La3YRh4 [Cm] / HSE12+SOC / cell volume 364.9 Å³ / number of atoms in the cell 16
Ga2Al3P2Sb3 [R3m] / r2SCAN / cell volume (hexagonal axes) 763.6 Å³ / number of formula units Z 3
MgCu2SnTe4 [I-4] / PET-OMat-S (machine-learned potential) / cell volume (16 atoms) 490.8 Å³
Sn2CdZnO4 [P4/mmm] / AM05 / cell volume 111.8 Å³ / number of formula units Z 1
Lu5Pt2In [I4/mcm] / r2SCAN / cell volume 770.2 Å³ / number of formula units Z 4
MoO3-II [P21/m] / rev-vdW-DF2 / cell volume 102.1 Å³ / number of formula units Z 2 / volume per atom 12.76 Å³
BeV2O6 [C2/c] / r2SCAN+U / cell volume (36 atoms) 542.5 Å³ / volume per atom 15.07 Å³
hambergite (Be2(BO3)(OH)) / B3LYP / cell volume 540.8 Å³ / number of atoms in the cell 64
VTaC2 [P4/mmm] / SevenNet-0 (machine-learned potential) / cell volume (Z = 1) 40.95 Å³
SbAl3As4 [P3m1] / PET-OMAD-S (machine-learned potential) / cell volume 201.3 Å³ / number of atoms in the cell 8
CaCuO2 [Cmmm] / PET-OMat-S (machine-learned potential) / cell volume (Z = 2) 96.08 Å³
MgZnO2 [C2/m] / rigid-ion Morse (force field) / cell volume (24 atoms) 222.9 Å³
YOF [P21/c] / r2SCAN+D4 / cell volume (12 atoms) 169.2 Å³
LaAu2Si2 [I4/mmm] / r2SCAN / cell volume (10 atoms) 201.3 Å³ / volume per atom 20.13 Å³
Bi2Be2O5 [C2/c] / HSE06 / cell volume 421.9 Å³ / number of formula units Z 4
Mn3IrN [Pm-3m] / r2SCAN (remark: not the ground state; doubtful) / cell volume (Z = 1) 52.00 Å³ / volume per atom 10.40 Å³